Simulation summary

Ba8Rh3Pd (R-3m, No. 166) by r2SCAN+rVV10 → mean atomic volume 41.5 A^3/atom
Pb(001) on top of WB(110) (α-MoB type) by r2SCAN+rVV10 → work of separation 1.42 J m-2, metal–substrate work of adhesion Wa (not exceeding 2σ_metal) 0.93 J m-2, wetting angle 0 °, vertical distance across the interface 2.18 angstrom
inverse spinel cobalt gallate (Imma, No. 74) by r2SCAN+U → conduction-band density-of-states effective mass 0.28 m_e, CB effective density of states at 300 K 3.7e+18 cm⁻³, energy difference from the first conduction band to the next with the same spin 1.60 eV, hole effective mass mh* 2.1 m_e, density-of-states mass md* for holes 3.0 m_e, Nv at 300 K 1.3e+20 cm⁻³
FeIr3Ni2 (Cmmm, No. 65), on the lattice of FeCo3Ni2 by DFT (PBEsol) → compression modulus 622 GPa
ordered SrSe0.5S0.5 (P4/nmm, No. 129) by r2SCAN+rVV10 shifted to the HSE06 gap → long-wavelength limit of the optical refractive index n∞ 2.13, high-frequency dielectric constant 4.53, n(589 nm) 2.22, optical anisotropy Δn in the long-wavelength limit 0.001, Δn at 589 nm 0.002, Abbe number Vd 16
Sm3Au3Bi4 (I-43d, No. 220) by r2SCAN+rVV10 (remark: without LO-TO splitting) → highest phonon wavenumber at q = 0 (without LO–TO splitting) 146 cm^-1
Ba2CuZn7 (P-4m2, No. 115) by DFT (r2SCAN) → density of electronic states at εF 0.55 per eV per atom
ZnMnO2F2 (Cmmm) by MS-PBEl → density of states within about 0.2 eV of the Fermi energy 0.299 states/eV per atom, spin polarisation in the vicinity of the Fermi level 90.21 %, largest on-site spin moment 3.032 Bohr magnetons
Bi2InO4F (C2/m) by DFT (r2SCAN) → distance from oxygen to the closest atom in its first coordination shell 2.201 angstrom, maximum distance from O to its first-shell neighbors 2.499 angstrom
Sc3ZrN4 (Cmmm, No. 65) by G0W0@r2SCAN → τe at 2 eV (G₀W₀) 6.5 fs, inelastic mean free path of electrons at 2 eV from one-shot GW 4.8 nm, inelastic mean free path of electrons at 5 eV from one-shot GW 1.0 nm
LaAu2F8 (I422) by DFT (r2SCAN) → minimum Au–F interatomic distance 2.02 angstrom, minimum La–F interatomic distance 2.43 angstrom
BaSnSi2O6 (Cmcm, No. 63) by hybrid DFT (HSE06) → high-frequency dielectric constant 3.19, refractive index n 1.79, Δn 0.062, below-gap reflectance 0.080, αel 15.2 Å³ per formula unit
HfGaGe (Cmcm, No. 63) by DFT (r2SCAN) → modulus of rigidity 76.2 GPa, tensile modulus 188 GPa, Poisson's ratio 0.24, mass per unit volume 10.1 g/cc, bulk modulus 116 GPa, universal anisotropy index A^U 0.61
CsIBr2 (cesium dibromoiodide) (P6_3/mmc, No. 194) by DFT (PBEsol) → static dielectric constant κ 5.5
AlIn3S2Se4 (Cm, No. 8) by DFT (PBEsol) → elastic Debye temperature θD 152.8 K
PbTaNO2 (P4/mmm, No. 123) by DFT (r2SCAN) → mean atomic volume 13.4 A^3/atom
Ca4Cu3Zn2P5 (P63/mmc), electrons by HSE06 with spin–orbit coupling → Seebeck coefficient at 300 K and a carrier concentration of 1e+18 cm⁻³ -578 μV K⁻¹, Seebeck coefficient at 300 K and a carrier concentration of 1e+19 cm⁻³ -380 μV K⁻¹, Seebeck coefficient at 300 K and a carrier concentration of 1e+20 cm⁻³ -191 μV K⁻¹, Seebeck coefficient at 300 K and a carrier concentration of 1e+21 cm⁻³ -65 μV K⁻¹
non-crystalline Ge20Sb27Se53 by DFT (r2SCAN) (remark: a learned potential made the glass) → static dielectric constant 23.076
Ag4Au5In (P4/mmm, No. 123) by DFT (r2SCAN) → absorption cross section per unit volume of a small sphere in water from 400 to 700 nm 28 μm²/μm³, absorption cross section per unit volume of a small sphere in water from 700 to 1350 nm 1.5 μm²/μm³
Pd7Au2O10 (11-3) surface (P-1, No. 2) by DFT (r2SCAN) → vacuum work function 6.04 eV
TaVP (Pnma, No. 62) by DFT (r2SCAN) → principal EFG component Vzz at the Ta site -4.88 ×10²¹ V/m², EFG asymmetry parameter η at the Ta site 0.81, magnitude of e²qQ/h at the Ta site 374 MHz, position of the highest-frequency peak in the tantalum NQR spectrum 74.6 MHz, principal EFG component Vzz at the V site -2.13 ×10²¹ V/m², EFG asymmetry parameter η at the V site 0.49
RbLaW2O8 (rubidium lanthanum tungstate) (C2/m, No. 12), N_O, site 4i at 0.49 0 0.65, in the growth that favours it most by r2SCAN with HSE06 band edges (remark: further charges may be stable) → midgap formation energy 2.12 eV
Zr2TiRh (P4/mmm, No. 123) by LAK (remark: doubtful: it includes the strain energy of another functional's geometry) → ΔHf -0.37 eV atom⁻¹
Y3ZnGa (Cmcm, No. 63) by DFT (r2SCAN) → principal EFG component Vzz at the Ga site -1.02 ×10²¹ V/m², magnitude of e²qQ/h at the Ga site 4.20 MHz, position of the highest-frequency peak in the gallium NQR spectrum 2.10 MHz
Pt7GeSi6 (P4/mmm, No. 123) by BEEF-vdW (remark: doubtful: it includes the strain energy of another functional's geometry) → ΔHf -0.18 eV atom⁻¹
Cd2HgSTe2 (I-4m2, No. 119) by DFT (PBEsol) → G_Hill 14.43 GPa, modulus of elasticity (Hill average) 39.28 GPa, stiffness matrix element C11 71.65 GPa, stiffness matrix element C12 30.53 GPa, stiffness matrix element C13 40.97 GPa, stiffness matrix element C33 55.79 GPa
Na2BaMg(PO4)2 (P-3, No. 147), mobile holes (h⁺) by HSE06 with spin–orbit coupling → Seebeck coefficient at 300 K and a carrier concentration of 1e+18 cm⁻³ 771 μV K⁻¹, Seebeck coefficient at 300 K and a carrier concentration of 1e+19 cm⁻³ 573 μV K⁻¹, Seebeck coefficient at 300 K and a carrier concentration of 1e+20 cm⁻³ 376 μV K⁻¹, Seebeck coefficient at 300 K and a carrier concentration of 1e+21 cm⁻³ 193 μV K⁻¹
ordered Mg0.5Zn0.5S (10-10) surface (P3m1, No. 156), ZnS termination above MgS, from the bulk band edges by hybrid DFT (HSE06) → E_vac − E_CBM 3.79 eV
La3AgSnSe7 (P6_3, No. 173) by r2SCAN+rVV10 → calculated energy gap 1.71 eV
Cu2SnP2 (P-3m1, No. 164) by HSEsol → density of states within about 0.2 eV of the Fermi energy 0.313 states/eV per atom
MgFeRhPt (F-43m, No. 216) by r2SCAN with spin–orbit coupling → orbital moment per Fe atom (M ∥ a) 0.040 Bohr magnetons, orbital moment per Rh atom (M ∥ a) 0.025 Bohr magnetons, orbital moment per Pt atom (M ∥ a) 0.080 Bohr magnetons
HgIn4As4Se (R3m), at 600 K by r2SCAN+rVV10 → κL along a 1.5 W/(m K), lattice thermal conductivity along the b axis 1.5 W/(m K), κph ∥ c 0.57 W/(m K)